DFT results

1. LiAlO2 in P63/mmc, no. 194: DFT-PBEsol cell volume 78.23 Å³, number of atoms in the cell 8
2. PbSiCSn in R3m, no. 160: r2SCAN+rVV10 volume of the conventional unit cell (hexagonal axes, Z = 3) 236.5 Å³
3. Cs2ZnSn3Se8 in P212121, no. 19: optB88-vdW unit cell volume 1846 Å³, number of atoms in the cell 56
4. CdMoN2 in P63/mmc: DFT-HSE06 volume of the conventional unit cell (8 atoms) 88.32 Å³
5. CdAlGeAs3 in C2, no. 5: r2SCAN+rVV10 unit-cell volume 3478 Å³, number of atoms in the cell 144
6. W7N8 in Ama2, no. 40: DFT-r2SCAN cell volume V (Z = 4) 633.6 Å³, volume per atom 10.56 Å³
7. RbKMnV2O7 in P42/mnm, no. 136: r2SCAN+U unit-cell volume 843.8 Å³, number of formula units Z 4
8. GaSb in Cmcm, no. 63: PBE+D3(BJ) volume of the conventional unit cell (Z = 4) 186.9 Å³
9. SrNi2As2 in I4/mmm: DFT-r2SCAN conventional cell volume 181.6 Å³, number of formula units Z 2
10. GaAl2N3 in Cmc21, no. 36: PET-MAD-S 1.6 (machine-learned potential) unit cell volume (24 atoms) 257.7 Å³, volume per atom 10.74 Å³
11. KTlCdCl4 in P21/m, no. 11: r2SCAN+rVV10 volume of the conventional unit cell 418.6 Å³, number of atoms in the cell 14, volume per atom 29.90 Å³
12. Sn3Ge3S2Se2Te2 in Cm: optB86b-vdW cell volume (24 atoms) 624.4 Å³
13. Mg5NbO6 in C2/m, no. 12: HISS cell volume V 233.4 Å³, number of atoms in the cell 24
14. MgRhGeH in P4/nmm, no. 129: DFT-PBEsol unit cell volume 106.6 Å³, number of atoms in the cell 8
15. Fe2CrCl6 in Pnnm: r2SCAN+U unit cell volume 392.2 Å³, number of atoms in the cell 18
16. TlCl in P213, no. 198: r2SCAN+rVV10 volume of the unit cell 238.5 Å³, number of formula units Z 4, volume per atom 29.81 Å³
17. Mg2CuAg in P4/mmm: DFT-r2SCAN cell volume V (4 atoms) 66.44 Å³
18. In8P5As3 in Pm, no. 6: GFN1-xTB (tight binding) conventional cell volume 433.5 Å³, number of formula units Z 1
19. Ga4Al2P3As3 in P3m1: DFT-r2SCAN cell volume V 258.5 Å³, number of formula units Z 1, volume per atom 21.54 Å³
20. In2GaAs3 in Imm2, no. 44: WC unit cell volume 316.2 Å³, number of atoms in the cell 12, volume per atom 26.35 Å³
21. ZrMoSi in I4/mmm: PET-OMat-S (machine-learned potential) unit-cell volume (12 atoms) 207.0 Å³, volume per atom 17.25 Å³
22. GaAl4Sb5 in I-4, no. 82: DFT (LDA) unit cell volume 572.1 Å³, number of formula units Z 2
23. Ga3PAs2 in I-4m2, no. 119: DFT (LDA) unit cell volume (Z = 2) 258.6 Å³
24. YbAl2Sb2 in P-3m1, no. 164: DFT-PBEsol unit cell volume (5 atoms) 124.3 Å³
25. ordered Hf0.5Ti0.5Se2 in P21/m, no. 11: DFT-r2SCAN volume of the conventional unit cell 264.3 Å³, number of atoms in the cell 12, volume per atom 22.02 Å³
26. NaCdP in F-43m, no. 216: DFT (LDA) volume of the conventional unit cell (12 atoms) 243.6 Å³
27. Mo3P in Pm-3n: DFT-r2SCAN unit cell volume 114.1 Å³, number of formula units Z 2, volume per atom 14.26 Å³
28. TiIrNiZn in I-4m2, no. 119: DFT (LDA) cell volume (8 atoms) 102.5 Å³
29. ordered InSb0.75P0.25 in Cm, no. 8: DFT (LDA) unit cell volume 501.8 Å³, number of atoms in the cell 16
30. Pt7Al in Fm-3m, no. 225: r2SCAN+SOC unit cell volume (32 atoms) 481.5 Å³
31. In4Al2S9 in Cmc21, no. 36: r2SCAN+rVV10 unit cell volume 1365 Å³, number of atoms in the cell 60
32. Cd5Be2S6Se in R3m, no. 160: DFT-PBEsol volume of the unit cell (hexagonal axes) 926.8 Å³, number of atoms in the cell 42, volume per atom 22.07 Å³